At the r2SCAN with HSE06 band edges level, largely disordered Y3Tc/a-HfO2, with 4.5 O/nm² at the interface (remark: a learned potential made the glass; doubtful) shows a p-type barrier height of 4.65 eV. According to PBEsol+SOC, VCo (Pm-3m) has a magnetic moment of 0.91 Bohr magnetons per atom. According to GGA-PBEsol, RbTaAs2 (I-42d) (on the lattice of KTaAs2) has a lowest zone-center optical phonon frequency (negative if imaginary) of -25.21 cm-1. According to HSE, HfZrAu2 (P4mm) has an incompressibility of 144 GPa. According to r²SCAN, Ag4MgSc (C2/m) has a plasma frequency ωp of 5.24 eV, an rms Fermi velocity ⟨v_F²⟩^(1/2) of 6.49 ×10⁵ m/s, a ρ·λ of 12.2 ×10⁻¹⁶ Ω m², a ħω_p,min of 5.00 eV, a maximum plasma frequency of 5.67 eV and a ρλ along the most favorable axis of 10.8 ×10⁻¹⁶ Ω m². At the HSE06 + SOC level, AuSrBaP (F-43m) shows an intrinsic thermopower at 600 K of -261 μV K⁻¹ and an intrinsic thermopower at 900 K of -172 μV K⁻¹. At the r2SCAN+U level, KWF5 (C2/c) shows a K 3p electron count per atom (filled states) of 6.0, a VBM-referenced center of mass of the occupied K 3p partial DOS of -12.00 eV, a W 5d electron count per atom (filled states) of 3.3, a VBM-referenced center of mass of the occupied W 5d partial DOS of -3.87 eV, a F 2p electron count per atom (filled states) of 5.6 and a VBM-referenced center of mass of the occupied F 2p partial DOS of -4.83 eV. According to HSE, PtCaF6 (R-3) has a calculated lowest direct bandgap of 4.97 eV, a calculated band gap with SOC of 4.72 eV and a calculated smallest direct gap including spin–orbit coupling (SOC) of 4.78 eV.